r2SCAN gives K₂PbCu(NO₂)₆ (potassium lead hexanitrocuprate(II)) in #69 a rms displacement along one axis at 298 K (K) of 0.217 Å, a rms displacement along one axis at 298 K (Pb) of 0.113 Å, a rms displacement along one axis at 298 K (Cu) of 0.116 Å, a rms displacement along one axis at 298 K (N) of 0.136 Å and a rms displacement along one axis at 298 K (O) of 0.171 Å.
r2SCAN gives CdCrO4 in Cmcm a rms displacement along one axis at 298 K (Cd) of 0.102 Å, a rms displacement along one axis at 298 K (Cr) of 0.091 Å and a rms displacement along one axis at 298 K (O) of 0.120 Å.
r2SCAN gives NaAu(SO₄)₂ in #14 a rms displacement along one axis at 298 K (Na) of 0.212 Å, a rms displacement along one axis at 298 K (Au) of 0.118 Å, a rms displacement along one axis at 298 K (S) of 0.123 Å and a rms displacement along one axis at 298 K (O) of 0.149 Å.
r2SCAN gives LiMnSb in P4/nmm a rms displacement along one axis at 298 K (Li) of 0.146 Å, a rms displacement along one axis at 298 K (Mn) of 0.112 Å and a rms displacement along one axis at 298 K (Sb) of 0.104 Å.
r2SCAN predicts that CdGaPS in #160 has a rms displacement along one axis at 298 K (Cd) of 0.118 Å, a rms displacement along one axis at 298 K (Ga) of 0.092 Å, a rms displacement along one axis at 298 K (P) of 0.088 Å and a rms displacement along one axis at 298 K (S) of 0.103 Å.
r2SCAN+rVV10 gives Cd3PCl3 in P-3m1 a rms displacement along one axis at 298 K (Cd) of 0.157 Å, a rms displacement along one axis at 298 K (P) of 0.117 Å and a rms displacement along one axis at 298 K (Cl) of 0.141 Å.
r2SCAN gives SrNiOS in #129 a rms displacement along one axis at 298 K (Sr) of 0.109 Å, a rms displacement along one axis at 298 K (Ni) of 0.091 Å, a rms displacement along one axis at 298 K (O) of 0.116 Å and a rms displacement along one axis at 298 K (S) of 0.095 Å.
r2SCAN gives VAsO4 in P21/c a rms displacement along one axis at 298 K (V) of 0.074 Å, a rms displacement along one axis at 298 K (As) of 0.069 Å and a rms displacement along one axis at 298 K (O) of 0.096 Å.
r2SCAN gives Cu₇Al in #225 a rms displacement along one axis at 298 K (Cu) of 0.083 Å and a rms displacement along one axis at 298 K (Al) of 0.079 Å.
r2SCAN gives Na₂LiAlP₂ in #64 a rms displacement along one axis at 298 K (Na) of 0.137 Å, a rms displacement along one axis at 298 K (Li) of 0.116 Å, a rms displacement along one axis at 298 K (Al) of 0.087 Å and a rms displacement along one axis at 298 K (P) of 0.090 Å.
r2SCAN predicts that monoclinic SrBiO₃ has a rms displacement along one axis at 298 K (Sr) of 0.097 Å, a rms displacement along one axis at 298 K (Bi) of 0.071 Å and a rms displacement along one axis at 298 K (O) of 0.110 Å.
r2SCAN+rVV10 gives WO2F2 in Cmcm a rms displacement along one axis at 298 K (W) of 0.070 Å, a rms displacement along one axis at 298 K (O) of 0.101 Å and a rms displacement along one axis at 298 K (F) of 0.110 Å.
r2SCAN+rVV10 predicts that molybdomenite (lead selenite) has a rms displacement along one axis at 298 K (Pb) of 0.124 Å, a rms displacement along one axis at 298 K (Se) of 0.101 Å and a rms displacement along one axis at 298 K (O) of 0.137 Å.
r2SCAN predicts that Gd6IrO12 in R-3 has a rms displacement along one axis at 298 K (Gd) of 0.067 Å, a rms displacement along one axis at 298 K (Ir) of 0.054 Å and a rms displacement along one axis at 298 K (O) of 0.080 Å.
r2SCAN predicts that double perovskite LiNd₂OsO₆ has a rms displacement along one axis at 298 K (Li) of 0.122 Å, a rms displacement along one axis at 298 K (Nd) of 0.073 Å, a rms displacement along one axis at 298 K (Os) of 0.059 Å and a rms displacement along one axis at 298 K (O) of 0.082 Å.
r2SCAN gives Ti₂In₅ in #127 a rms displacement along one axis at 298 K (Ti) of 0.079 Å and a rms displacement along one axis at 298 K (In) of 0.090 Å.
r2SCAN+U predicts that Ag₅Cr₂F₁₂ in #12 has a rms displacement along one axis at 298 K (Ag) of 0.141 Å, a rms displacement along one axis at 298 K (Cr) of 0.111 Å and a rms displacement along one axis at 298 K (F) of 0.152 Å.
r2SCAN+U predicts that MgNiPdF₆ in #102 has a rms displacement along one axis at 298 K (Mg) of 0.082 Å, a rms displacement along one axis at 298 K (Ni) of 0.077 Å, a rms displacement along one axis at 298 K (Pd) of 0.076 Å and a rms displacement along one axis at 298 K (F) of 0.104 Å.
r2SCAN+rVV10 predicts that TmOI (thulium oxyiodide) in #129 has a rms displacement along one axis at 298 K (Tm) of 0.079 Å, a rms displacement along one axis at 298 K (O) of 0.083 Å and a rms displacement along one axis at 298 K (I) of 0.114 Å.
r2SCAN+rVV10 predicts that V₂O₅ (vanadium pentoxide) in #62 has a rms displacement along one axis at 298 K (V) of 0.082 Å and a rms displacement along one axis at 298 K (O) of 0.111 Å.
r2SCAN predicts that Li₂Nb₂SeS₃ in #156 has a rms displacement along one axis at 298 K (Li) of 0.132 Å, a rms displacement along one axis at 298 K (Nb) of 0.062 Å, a rms displacement along one axis at 298 K (Se) of 0.070 Å and a rms displacement along one axis at 298 K (S) of 0.072 Å.
r2SCAN gives rock-salt NaCl in Fm-3m a rms displacement along one axis at 298 K (Na) of 0.140 Å and a rms displacement along one axis at 298 K (Cl) of 0.128 Å.
r2SCAN+U gives CrTiAsO₆ in #163 a rms displacement along one axis at 298 K (Cr) of 0.054 Å, a rms displacement along one axis at 298 K (Ti) of 0.063 Å, a rms displacement along one axis at 298 K (As) of 0.053 Å and a rms displacement along one axis at 298 K (O) of 0.064 Å.
r2SCAN gives Ba₃CaIr₂O₉ in #164 a rms displacement along one axis at 298 K (Ba) of 0.082 Å, a rms displacement along one axis at 298 K (Ca) of 0.065 Å, a rms displacement along one axis at 298 K (Ir) of 0.052 Å and a rms displacement along one axis at 298 K (O) of 0.092 Å.
r2SCAN gives Ca₂InRhO₆ in #14 a rms displacement along one axis at 298 K (Ca) of 0.085 Å, a rms displacement along one axis at 298 K (In) of 0.065 Å, a rms displacement along one axis at 298 K (Rh) of 0.055 Å and a rms displacement along one axis at 298 K (O) of 0.085 Å.
r2SCAN predicts that RhVO₄ (rhodium vanadate) in #63 has a rms displacement along one axis at 298 K (Rh) of 0.056 Å, a rms displacement along one axis at 298 K (V) of 0.062 Å and a rms displacement along one axis at 298 K (O) of 0.081 Å.
r2SCAN predicts that SrRu2O6 in P63/mcm has a rms displacement along one axis at 298 K (Sr) of 0.088 Å, a rms displacement along one axis at 298 K (Ru) of 0.072 Å and a rms displacement along one axis at 298 K (O) of 0.094 Å.
r2SCAN predicts that Al(OH)₃ (aluminum hydroxide) in #19 has a rms displacement along one axis at 298 K (Al) of 0.060 Å, a rms displacement along one axis at 298 K (O) of 0.072 Å and a rms displacement along one axis at 298 K (H) of 0.136 Å.
r2SCAN gives BaSr₁₁Al₄O₁₆F₄ in #89 a rms displacement along one axis at 298 K (Ba) of 0.079 Å, a rms displacement along one axis at 298 K (Sr) of 0.084 Å, a rms displacement along one axis at 298 K (Al) of 0.066 Å, a rms displacement along one axis at 298 K (O) of 0.098 Å and a rms displacement along one axis at 298 K (F) of 0.106 Å.
r2SCAN predicts that Li₂TaO₃ in #12 has a rms displacement along one axis at 298 K (Li) of 0.148 Å, a rms displacement along one axis at 298 K (Ta) of 0.060 Å and a rms displacement along one axis at 298 K (O) of 0.078 Å.
r2SCAN gives D019 Mn₃Ga in #194 a rms displacement along one axis at 298 K (Mn) of 0.082 Å and a rms displacement along one axis at 298 K (Ga) of 0.080 Å.
r2SCAN+rVV10 gives Cs₂Pb₂O₃ in #199 a rms displacement along one axis at 298 K (Cs) of 0.137 Å, a rms displacement along one axis at 298 K (Pb) of 0.122 Å and a rms displacement along one axis at 298 K (O) of 0.156 Å.